Simulation summary

| crystal | symmetry | theory | result |
|---|---|---|---|
| Pt5Ga3 | Cmmm | r2SCAN | volume of the unit cell (Z = 2) 237.9 Å³ |
| ScSbS2F2 | Pmn21 | r2SCAN+rVV10 | unit cell volume 243.6 Å³; number of atoms in the cell 12; volume per atom 20.30 Å³ |
| AcBrCl2 | Cmcm | r2SCAN+rVV10 | unit cell volume 450.4 Å³; number of atoms in the cell 16 |
| Mn4WTi | P-3m1 | HSE06 | cell volume (12 atoms) 144.1 Å³ |
| LaTl2ClF4 | P4/mmm | r2SCANh | conventional cell volume 166.9 Å³; number of atoms in the cell 8; volume per atom 20.86 Å³ |
| Bi3Ca4K4As | I4mm | PBEsol | unit-cell volume (Z = 2) 911.7 Å³ |
| ZnHgCd2S4 | Amm2 | Stillinger-Weber (force field) | conventional cell volume 377.7 Å³; number of formula units Z 2; volume per atom 23.60 Å³ |
| CrYLaO6 | Cc | r2SCAN | unit cell volume (Z = 4) 475.6 Å³ |
| NbScBa2O6 | P4/mmm | PET-OMat-S (machine-learned potential) | cell volume V 145.2 Å³; number of atoms in the cell 10 |
| BaMoAsPO8 | Cm | SevenNet-l3i5 (machine-learned potential) | unit cell volume (Z = 2) 372.3 Å³ |
| Zn4YSr3 | P4/mmm | PBEsol | cell volume 209.3 Å³; number of formula units Z 1 |
| Ca2Sn (dicalcium stannide) | P63/mmc | r2SCAN | volume of the conventional unit cell 180.1 Å³; number of formula units Z 2; volume per atom 30.01 Å³ |
| GaNbO4 (gallium niobate) | C2/m | optPBE-vdW | unit-cell volume (24 atoms) 309.2 Å³ |
| BiAl10InBa10 | Pmm2 | PBEsol | cell volume 687.2 Å³; number of atoms in the cell 22 |
| Cd2Mg2CsP3 | R-3m | r2SCAN+rVV10 | cell volume V (hexagonal axes, Z = 3) 603.1 Å³; volume per atom 25.13 Å³ |
| SnZnHg2Cs2Sb4 | C222 | HSE06 | unit cell volume 783.4 Å³; number of atoms in the cell 20 |
| AlGaIn2P4 | I-4 | PBEsol | unit cell volume (16 atoms) 361.5 Å³ |
| CsAcS2 | P63/mmc | r2SCAN | unit cell volume 281.6 Å³; number of formula units Z 2 |
| Sn3Ba8GeP8 | P1 | PET-OMat-S (machine-learned potential) | conventional cell volume 643.4 Å³; number of formula units Z 1 |
| GaAu3Mg4 | P4/mmm | PET-OMat-S (machine-learned potential) | conventional cell volume (Z = 1) 145.7 Å³; volume per atom 18.21 Å³ |
| C30H24CoN8O10 | P-1 | r2SCAN+rVV10 | unit cell volume 678.9 Å³; number of atoms in the cell 73 |
| Zn2CdMg2O5 | R-3m | r2SCAN | conventional cell volume (hexagonal axes) 306.6 Å³; number of formula units Z 3 |
| MoTiC2 | P-3m1 | PBEsol | unit-cell volume 41.78 Å³; number of atoms in the cell 4 |
| cattiite (Mg3(PO4)2·22H2O) | - | r2SCAN+rVV10 | unit-cell volume 636.7 Å³; number of atoms in the cell 79 |
| Al2Ag4TiSc | P4/mmm | PET-OMat-S (machine-learned potential) | unit cell volume 138.6 Å³; number of formula units Z 1; volume per atom 17.33 Å³ |
| Rh2NiMg | P4/mmm | r2SCAN | unit cell volume (Z = 1) 53.28 Å³ |
| TaW | P4/mmm | PET-OMat-S (machine-learned potential) | unit cell volume 34.95 Å³; number of formula units Z 1 |
| AuZn2Te3 | Cc | r2SCAN+rVV10 | unit-cell volume (Z = 4) 683.3 Å³; volume per atom 28.47 Å³ |
| GaPtBaGe2 | I4mm | PBEsol | conventional cell volume 211.7 Å³; number of formula units Z 2 |
| CmC6 | Cmcm | r2SCAN | unit-cell volume (28 atoms) 324.8 Å³ |
| Cu3Au-type Cu3Pd | - | r2SCAN+SOC | cell volume V (Z = 1) 49.51 Å³ |
| Zn5Hf4Sc | P4/mmm | r2SCAN | unit cell volume 177.7 Å³; number of atoms in the cell 10 |